| Crystal | Symmetry | experiment | Functional | Remark | Result |
|---|---|---|---|---|---|
| Y$_2$MnBBi | Cmcm | - | r²SCAN+rVV10 | - | ρ 6.75 g/cc; decomposition energy ΔE$_d$ (compound minus competing phases) 92 meV per atom; E$_{coh}$ per atom 4.80 eV/atom; total density of states (TDOS) at E$_F$ 0.64 per eV per atom |
| YPt$_2$GaGe | P4/nmm | - | r²SCAN | elastically unstable | ρ 11.3 g/cc |
| amorphous Co$_{66}$Nb$_{19}$Ni$_{15}$ (at.%) | - | - | r²SCAN | a learned potential made the glass | mass density 8.927 g/cc; mean coordination 12.5; mean nearest-neighbour bond distance 2.587 angstrom; energy of formation 0.0559 eV/atom |
| L12 ZrRh3 | Pm-3m | - | r²SCAN | - | ρ 10.95 g/cc; decomposition energy ΔE$_d$ (compound minus competing phases) -113 meV per atom; E$_{coh}$ per atom 6.24 eV/atom; total density of states (TDOS) at E$_F$ 0.81 per eV per atom |
| LaCo$_2$AlO$_5$ | P2$_1$/c | - | r²SCAN+U | - | ρ 5.73 g/cc; decomposition energy ΔE$_d$ (compound minus competing phases) 83 meV per atom |
| Fe$_3$SnV$_2$(PO$_4$)$_6$ | P1 | - | r²SCAN+U | - | ρ 3.63 g/cc |
| AlTiVO$_4$ | Imma | - | r²SCAN | - | ρ 4.40 g/cc; decomposition energy ΔE$_d$ (compound minus competing phases) 16 meV per atom; E$_{coh}$ per atom 6.44 eV/atom |
| C$_{38}$H$_{52}$N$_2$O$_2$ | P$\bar{1}$ | - | HSE06+D3 | - | ρ 1.179 g/cc; mean NN distance 1.126 angstrom; unit-cell edge length a 6.183 angstrom; lattice parameter b 11.39 angstrom; lattice constant c 11.64 angstrom; average nearest-neighbor distance at the 2-coordinate O site 1.363 angstrom |
| AgInSiS4 | I-4 | - | r²SCAN+rVV10 | - | ρ 3.81 g/cc; decomposition energy ΔE$_d$ (compound minus competing phases) 8 meV per atom; E$_{coh}$ per atom 3.93 eV/atom |
| CdI2-type RhTe$_2$ | - | density 8.26 g/cm³ (X-ray density) | rev-vdW-DF2 | - | ρ 8.20 g/cc; decomposition energy ΔE$_d$ (compound minus competing phases) 27 meV per atom; total density of states (TDOS) at E$_F$ 0.56 per eV per atom |
| MgZrSnO$_4$ | Pc | - | r²SCAN+rVV10 | - | ρ 5.21 g/cc; decomposition energy ΔE$_d$ (compound minus competing phases) 83 meV per atom; E$_{coh}$ per atom 6.07 eV/atom |
| Zr$_3$CN$_2$ | P$\bar{3}$m1 | - | r²SCAN | - | ρ 7.00 g/cc; decomposition energy ΔE$_d$ (compound minus competing phases) 14 meV per atom; E$_{coh}$ per atom 7.37 eV/atom; total density of states (TDOS) at E$_F$ 0.30 per eV per atom |
| BeAl$_2$Sn$_2$N$_4$ | R$\bar{3}$m | - | r²SCAN+rVV10 | - | ρ 4.60 g/cc; decomposition energy ΔE$_d$ (compound minus competing phases) 279 meV per atom; E$_{coh}$ per atom 4.87 eV/atom |
| Lu$_3$P$_2$S | P$\bar{3}$m1 | - | r²SCAN | - | ρ 8.35 g/cc; decomposition energy ΔE$_d$ (compound minus competing phases) 15 meV per atom; E$_{coh}$ per atom 5.74 eV/atom; total density of states (TDOS) at E$_F$ 0.20 per eV per atom |
| Sr$_2$PtGe | Amm2 | - | r²SCAN | - | ρ 6.433 g/cc; mean NN distance 2.814 angstrom; unit-cell edge length a 4.544 angstrom; lattice parameter b 4.785 angstrom; lattice constant c 10.52 angstrom; average nearest-neighbor distance at the 2-coordinate Pt site 2.486 angstrom |
| LuSn$_2$NbO$_6$ | R3 | - | r²SCAN | - | ρ 5.57 g/cc; decomposition energy ΔE$_d$ (compound minus competing phases) 142 meV per atom; E$_{coh}$ per atom 5.91 eV/atom |